First-principles data

Compound & Space group & Functional & Remark & Result \\
\hline
monoclinic barium ruthenium oxide (Ba$_{3}$RuO$_{6}$) & C2/m & r²SCAN & - & net magnetic moment 0.00 μB/formula unit \\
Ca3Ga2Ge3O12 & Ia-3d & r²SCAN & - & total magnetic moment 0.00 μB/formula unit \\
tetragonal lithium ruthenium copper silicide (Li$_{3}$Ru$_{2}$CuSi$_{2}$) & P$\bar{4}$m2 & PBEsol & - & magnetic moment per formula unit 0.00 μB \\
monoclinic HgMn$_{3}$S$_{2}$Te$_{2}$ & Cm & LDA & - & magnetic moment 0.00 μB per formula unit \\
hexagonal BaPd$_{2}$Pb$_{3}$ intermetallic & P6/mmm & r²SCAN & - & net moment per formula unit 0.00 μB \\
tetragonal Ag$_{2}$ZnSiO$_{4}$ & I$\bar{4}$ & r²SCAN & - & net moment m per formula unit 0.00 μ_B \\
rhombohedral indium bismuth antimonide (InBi$_{3}$Sb$_{6}$) & R$\bar{3}$m & r2SCAN+rVV10 & - & magnetic moment 0.00 μB/formula unit \\
MnFeGaSe4 & I-4 & r2SCAN+rVV10 & - & net moment 0.00 μB/formula unit \\
tetragonal SrCrAsF & P4/nmm & r²SCAN & - & total spin moment per formula unit 0.00 μB \\
Hf4Hg4N3 & P-6m2 & r²SCAN & - & total spin moment per formula unit 0.00 μB \\
monoclinic copper chromium selenide (Cu$_{2}$CrSe$_{4}$) & C2 & LDA & - & magnetic moment 0.00 μB per formula unit \\
SrCu2O3 & Cmmm & r2SCAN+U & - & magnetic moment per formula unit 0.00 μB \\
CdIn10SnTe12Se6 & P1 & r2SCAN+rVV10 & - & net moment 0.00 μB/formula unit \\
BaErAuTe3 & Cmcm & r2SCAN+rVV10 & 4f moments left out & net magnetic moment 0.00 μB per formula unit \\
orthorhombic sodium platinum telluride (Na$_{2}$PtTe) & Cmcm & r2SCAN+rVV10 & - & net magnetic moment 0.00 μB per formula unit \\
ReRuB & Cmmm & r²SCAN & - & net moment m per formula unit 0.00 μ_B \\
hexagonal Hf$_{5}$AgSn$_{3}$ intermetallic & P6$_{3}$/mcm & r²SCAN & - & magnetic moment per formula unit 0.00 μB \\
ZnGe4S5 & P3m1 & r2SCAN+rVV10 & - & total magnetic moment per formula unit 0.00 μB \\
monoclinic (NH$_{4}$)$_{2}$Cu$_{3}$(PO$_{3}$F)$_{4}$ & P2$_{1}$/c & r2SCAN+rVV10 & - & magnetic moment 0.00 μB per formula unit \\
cubic Ba$_{23}$CuW$_{7}$ReO$_{48}$ & F$\bar{4}$3m & r2SCANh & - & net magnetic moment 0.00 μB/formula unit \\
tetragonal YZr$_{2}$Ag intermetallic & P4mm & r²SCAN & - & net moment 0.62 μB/formula unit \\
cubic zirconium cobalt arsenide (Zr$_{7}$Co$_{4}$As$_{8}$) & F$\bar{4}$3m & r²SCAN & - & total magnetic moment per formula unit 0.00 μB \\
orthorhombic niobium monoarsenide & Pmmn & PBEsol & - & total magnetic moment 0.00 μB/formula unit \\
tetragonal BaHgIn$_{3}$ intermetallic & I4mm & r²SCAN & - & total spin moment 0.00 μB per formula unit \\